Simulation summary

amorphous Sn62Zn38 oxide | r2SCAN+rVV10 (remark: a learned potential made the glass) | lattice vibrational entropy at room temperature: 2.53 k_B per atom | zero-point vibrational energy: 65.3 meV atom⁻¹
amorphous Si79Ti13Al8 oxide | r2SCAN+rVV10 (remark: a learned potential made the glass) | lattice vibrational entropy at room temperature: 1.78 k_B per atom | zero-point vibrational energy: 100 meV atom⁻¹
amorphous Zr13.1Hf9.5La9.5Mg4.4O63.6 | r2SCAN+rVV10 (remark: a learned potential made the glass) | lattice vibrational entropy at room temperature: 2.53 k_B per atom | zero-point vibrational energy: 63.4 meV atom⁻¹
amorphous Fe57Co21Ta12Cr10 | r2SCAN meta-GGA (remark: a learned potential made the glass) | lattice vibrational entropy at room temperature: 3.73 k_B per atom | zero-point vibrational energy: 34.7 meV atom⁻¹